crystal  symmetry  theory  result
tetragonal MgMn₂Rh₃  P4/mmm  DFT-r2SCAN  elastic constant C11 240 GPa; elastic constant C12 131 GPa; elastic constant C13 110 GPa; elastic constant C33 231 GPa; elastic constant C44 90.3 GPa; elastic constant C66 103 GPa
La2AuZnGe2  Pmm2  DFT-r2SCAN  elastic constant C11 122 GPa; elastic constant C12 40.4 GPa; elastic constant C13 40.9 GPa; elastic constant C22 168 GPa; elastic constant C23 64.0 GPa; elastic constant C33 173 GPa
rhombohedral Ca₄MgSe₅  R3̄m  r2SCAN+rVV10  elastic constant C11 102 GPa; elastic constant C12 31.5 GPa; elastic constant C13 35.0 GPa; elastic constant C33 100 GPa; elastic constant C44 42.9 GPa; elastic constant C14 6.2 GPa
trigonal HfTiP₂  P3̄m1  DFT-r2SCAN  elastic constant C11 233 GPa; elastic constant C12 91.0 GPa; elastic constant C13 100 GPa; elastic constant C33 270 GPa; elastic constant C44 136 GPa; elastic constant C14 -7.0 GPa
metanatrolite (Na₂Al₂Si₃O₁₀)  C2  DFT-r2SCAN  elastic constant C46 3.9 GPa
orthorhombic Sc₂Mo₄Si₅  Ibam  DFT-r2SCAN  elastic constant C11 375 GPa; elastic constant C12 135 GPa; elastic constant C13 78.7 GPa; elastic constant C22 369 GPa; elastic constant C23 98.0 GPa; elastic constant C33 355 GPa
monoclinic Rb₂LiLa(BO₃)₂  P2₁/c  DFT-r2SCAN  elastic constant C46 -0.2 GPa
tetragonal FeCuZn₂  P4/mmm  DFT-r2SCAN  elastic constant C11 238 GPa; elastic constant C12 38.6 GPa; elastic constant C13 119 GPa; elastic constant C33 164 GPa; elastic constant C44 84.1 GPa; elastic constant C66 13.7 GPa
ZrGe2O6  C2/c  DFT-r2SCAN  elastic constant C46 -5.4 GPa
triclinic Ba₂Se₃S  P1  r2SCAN+rVV10  elastic constant C24 -1.4 GPa; elastic constant C25 -0.8 GPa; elastic constant C26 3.0 GPa; elastic constant C34 -1.1 GPa; elastic constant C35 0.3 GPa; elastic constant C36 -1.2 GPa
Zr5CuZn4  P4/mmm  DFT-r2SCAN  elastic constant C11 146 GPa; elastic constant C12 96.8 GPa; elastic constant C13 103 GPa; elastic constant C33 145 GPa; elastic constant C44 63.3 GPa; elastic constant C66 52.9 GPa
monoclinic C₄H₈Br₂CdN₈  P2₁/c  r2SCAN+rVV10  elastic constant C46 -5.4 GPa
monoclinic SrAg₂SiSe₂S₂  C2  DFT-r2SCAN  elastic constant C11 79.2 GPa; elastic constant C12 38.2 GPa; elastic constant C13 38.7 GPa; elastic constant C22 52.2 GPa; elastic constant C23 37.5 GPa; elastic constant C33 77.0 GPa
triclinic C₆H₆CdN₁₀O₂S  P1̄  r2SCAN+rVV10  elastic constant C45 -1.4 GPa; elastic constant C46 -4.4 GPa; elastic constant C56 1.6 GPa
SrAg  Pnma  DFT-r2SCAN  elastic constant C44 19.1 GPa; elastic constant C55 12.5 GPa; elastic constant C66 17.6 GPa
tetragonal ScHf₄N₄  I4/m  DFT-r2SCAN  elastic constant C16 5.5 GPa
tetragonal VPd₆Ag  P4/mmm  DFT-r2SCAN  elastic constant C11 210 GPa; elastic constant C12 159 GPa; elastic constant C13 147 GPa; elastic constant C33 213 GPa; elastic constant C44 83.3 GPa; elastic constant C66 96.2 GPa
Ca(VO)2(PO4)2·4H2O  P1  r2SCAN+U  elastic constant C11 200 GPa; elastic constant C12 33.8 GPa; elastic constant C13 49.0 GPa; elastic constant C22 209 GPa; elastic constant C23 40.8 GPa; elastic constant C33 110 GPa
monoclinic HgCd₄O₅  C2/m  DFT-r2SCAN  elastic constant C44 41.9 GPa; elastic constant C55 39.5 GPa; elastic constant C66 29.3 GPa; elastic constant C15 2.9 GPa; elastic constant C25 4.0 GPa; elastic constant C35 -5.6 GPa
monoclinic CuV₂Te₄  Pm  DFT-r2SCAN  elastic constant C44 21.1 GPa; elastic constant C55 17.7 GPa; elastic constant C66 27.4 GPa; elastic constant C15 -0.6 GPa; elastic constant C25 -2.1 GPa; elastic constant C35 -1.1 GPa
Nd2Zn5Pb  Cmcm  DFT-r2SCAN  elastic constant C11 145 GPa; elastic constant C12 34.5 GPa; elastic constant C13 49.0 GPa; elastic constant C22 146 GPa; elastic constant C23 31.0 GPa; elastic constant C33 149 GPa
tetragonal SrMg₂AuZn  I4mm  DFT-r2SCAN  elastic constant C11 60.9 GPa; elastic constant C12 37.3 GPa; elastic constant C13 39.4 GPa; elastic constant C33 77.2 GPa; elastic constant C44 25.7 GPa; elastic constant C66 26.1 GPa
monoclinic V₄CN  P2₁/c  DFT-r2SCAN  elastic constant C46 -0.1 GPa
orthorhombic Zn₂InGa₅  Immm  DFT-r2SCAN  elastic constant C44 13.3 GPa; elastic constant C55 6.7 GPa; elastic constant C66 10.1 GPa